Simulation summary

PET-OMat-S (machine-learned potential) run on trigonal Mo4Cr2CN [P-3m1] finished: volume of the conventional unit cell = 102.2 Å³, number of atoms in the cell = 8
SCAN run on PbAl2ZrO6 [P4/mmm] finished: unit cell volume (10 atoms) = 100.7 Å³
DFT (r2SCAN) run on tetragonal SrAu2Ge2 [I4/mmm] finished: volume of the conventional unit cell (Z = 2) = 221.5 Å³
MACE-MPA-0 (machine-learned potential) run on monoclinic VMnSi4 [C2/m] finished: unit cell volume = 144.5 Å³, number of atoms in the cell = 12
PBE0 run on tetragonal HfMo2O8 [P4/nnc] finished: unit cell volume = 332.0 Å³, number of atoms in the cell = 22
DFT (r2SCAN) run on orthorhombic NiAsS [Pmn2_1] finished: unit-cell volume (Z = 2) = 94.62 Å³
r2SCAN-L run on Ba3IrO6 [Fm-3m] finished: cell volume (Z = 4) = 686.0 Å³
rev-vdW-DF2 run on tetragonal CsHI2 [I4/mcm] finished: unit cell volume = 652.6 Å³, number of formula units Z = 4, volume per atom = 40.79 Å³
r2SCAN+D3(BJ) run on trigonal Se [P3121] finished: unit-cell volume = 81.34 Å³, number of atoms in the cell = 3, volume per atom = 27.11 Å³
PET-MAD-S 1.6+D3(BJ) (machine-learned potential) run on tetragonal Li2YLuF8 [I-4] finished: cell volume (24 atoms) = 276.6 Å³
DFT (PBEsol) run on rhombohedral ScZrC2 [R-3m] finished: unit cell volume (hexagonal axes, 12 atoms) = 151.4 Å³, volume per atom = 12.61 Å³
optB88-vdW run on hexagonal TiPdSn [P6_3/mmc] finished: volume of the unit cell = 106.5 Å³, number of atoms in the cell = 6
r2SCAN+rVV10 run on monoclinic TiNb5Ni9 [Cm] finished: cell volume V (Z = 2) = 394.6 Å³, volume per atom = 13.15 Å³
DFT (r2SCAN) run on tetragonal Ti3C2N [P4/nmm] finished: volume of the unit cell = 118.9 Å³, number of formula units Z = 2
r2SCAN+rVV10 run on triclinic ordered AlTe0.5S2.5 [P1] finished: conventional cell volume (8 atoms) = 191.3 Å³, volume per atom = 23.91 Å³
DFT (PBEsol) run on orthorhombic MgCuO2 [Cmme] finished: unit-cell volume = 150.2 Å³, number of atoms in the cell = 16
HSEsol run on T′-Nd2CuO4 [I4/mmm] finished: unit-cell volume = 185.6 Å³, number of atoms in the cell = 14
B3LYP+SOC run on rhombohedral Ag8SF6 [R-3] finished: cell volume (hexagonal axes, 45 atoms) = 785.7 Å³
DFT (PBE) run on monoclinic Cs4RbF5 [C2/m] finished: unit cell volume = 552.7 Å³, number of formula units Z = 2, volume per atom = 27.63 Å³
B3LYP run on monoclinic TaO(PO4) [Cc] finished: unit cell volume = 372.4 Å³, number of atoms in the cell = 28
SevenNet-0 (machine-learned potential) run on tetragonal TaNbSe8 [P422] finished: cell volume V = 234.8 Å³, number of formula units Z = 1
MACE-MPA-0 (machine-learned potential) run on trigonal Ga6N2PAs3 [P3m1] finished: unit cell volume (Z = 1) = 228.4 Å³
Stillinger-Weber (force field) run on orthorhombic Cd2ZnS3 [Cmc2_1] finished: cell volume V = 553.2 Å³, number of formula units Z = 4
DFT (PBEsol) run on monoclinic Cd3HgZnSe5 [Cm] finished: volume of the unit cell = 1079 Å³, number of formula units Z = 4
mBEEF run on tetragonal Sc3RhGa2 [P4/mmm] (remark: doubtful: the cell isn't fully relaxed) finished: conventional cell volume (6 atoms) = 108.1 Å³
DFT (r2SCAN) run on trigonal PtNiAl3 [P3m1] finished: volume of the unit cell = 73.85 Å³, number of atoms in the cell = 5
DFT (PBEsol) run on monoclinic ZrMoTi2Si4 [Pm] finished: cell volume V = 120.2 Å³, number of atoms in the cell = 8
DFT (PBEsol) run on WTa6 [C2/m] finished: unit-cell volume = 242.8 Å³, number of atoms in the cell = 14
rev-vdW-DF2 run on rhombohedral LaTaAs2 [R-3m] finished: volume of the conventional unit cell (hexagonal axes) = 272.8 Å³, number of formula units Z = 3
r2SCAN+rVV10 run on orthorhombic Li2CuAlAs2 [Ibam] finished: unit cell volume = 397.4 Å³, number of formula units Z = 4
DFT (r2SCAN) run on monoclinic NaSb [P2_1/c] finished: volume of the unit cell = 477.3 Å³, number of formula units Z = 8
DFT (r2SCAN) run on orthorhombic TiOsGe [Ima2] finished: volume of the unit cell (36 atoms) = 538.6 Å³